Simulation summary

Formula  Symmetry  Functional  Remark  Result
Ag3TeI  Pmm2  r²SCAN+rVV10  -  conventional cell volume 146.0 Å³; number of atoms in the cell 5
Rb2NiAs2  Cmcm  GGA-PBE  -  cell volume (Z = 4) 602.4 Å³
Mo3Re5  P4/mmm  GGA-PBEsol  -  unit-cell volume (Z = 1) 119.1 Å³
Sr4AlRuO8  Cmmm  r²SCAN  -  unit cell volume (28 atoms) 369.6 Å³
GeSiO4  Fmmm  PET-OMat-S+D3(BJ) (machine-learned potential)  -  unit cell volume 940.0 Å³; number of atoms in the cell 48; volume per atom 19.58 Å³
NpAl4  Imma  PET-OMat-S (machine-learned potential)  not the ground state  unit cell volume 375.0 Å³; number of formula units Z 4; volume per atom 18.75 Å³
InGaNAs  P3m1  r²SCAN  -  cell volume V 76.20 Å³; number of atoms in the cell 4; volume per atom 19.05 Å³
Mg3RhGa4  C2/m  r²SCAN  -  unit-cell volume 289.1 Å³; number of formula units Z 2
InCu2Sb  P-6m2  r²SCAN  -  unit cell volume (Z = 1) 74.69 Å³
AgCu3Au3In  P-6m2  r²SCAN  -  conventional cell volume 127.5 Å³; number of atoms in the cell 8
Ti3TaN4  R-3m  r²SCAN  -  conventional cell volume (hexagonal axes, 24 atoms) 234.7 Å³
Zn5Ge3O8  Cm  rVV10  -  conventional cell volume (32 atoms) 468.8 Å³
TaSi  Pnma  GGA-PBEsol  -  unit cell volume (8 atoms) 120.5 Å³
Zn5Sn  R32  GGA-PBE  -  conventional cell volume (hexagonal axes, 18 atoms) 335.7 Å³; volume per atom 18.65 Å³
HfNi3Si4  Pm  PET-OMat-S (machine-learned potential)  -  unit cell volume 110.9 Å³; number of atoms in the cell 8
ScLaBiAlO6  R3  MACE-MPA-0+D3(BJ) (machine-learned potential)  -  unit-cell volume (hexagonal axes) 366.9 Å³; number of formula units Z 3; volume per atom 12.23 Å³